Computed values

- monoclinic C4H5EuN2O7S (P21/c): r²SCAN+rVV10 states at the Fermi level 0.15 per eV per atom
- monoclinic Zr4GeTe5 (C2/m): r²SCAN+rVV10 states at the Fermi level 0.40 per eV per atom
- tetragonal Zr3Zn2In (P4/mmm): r2SCAN meta-GGA states at the Fermi level 0.73 per eV per atom
- monoclinic LaAuSi3 (P2/m): r2SCAN meta-GGA states at the Fermi level 0.22 per eV per atom
- orthorhombic Sc11Co4Al9 (Cmmm): r2SCAN meta-GGA states at the Fermi level 0.45 per eV per atom
- orthorhombic BaPt3Al5 (Cmcm): r2SCAN meta-GGA states at the Fermi level 0.37 per eV per atom
- Ti4Mn3Ru (P4/mmm): r2SCAN meta-GGA states at the Fermi level 0.67 per eV per atom
- Pt3GaSi2 (P21/m): r2SCAN meta-GGA states at the Fermi level 0.22 per eV per atom
- tetragonal Ag15InSn4 (P4/mmm): r2SCAN meta-GGA states at the Fermi level 0.31 per eV per atom
- tetragonal La2NbIr3Ge4 (P-4m2): r2SCAN meta-GGA states at the Fermi level 0.65 per eV per atom
- cubic CeV2Al20 (Fd-3m): r2SCAN meta-GGA states at the Fermi level 0.38 per eV per atom
- monoclinic Sc4SiSb (P21/m): r2SCAN meta-GGA states at the Fermi level 0.68 per eV per atom
- BaZnBi2 (I4/mmm): r²SCAN+rVV10 states at the Fermi level 0.14 per eV per atom
- tetragonal SrScAu (P4/nmm): r2SCAN meta-GGA states at the Fermi level 1.14 per eV per atom
- Ir6Zn5Ga (Immm): r2SCAN meta-GGA states at the Fermi level 0.47 per eV per atom
- MgZr2Ir2 (P4/mbm): r2SCAN meta-GGA states at the Fermi level 0.68 per eV per atom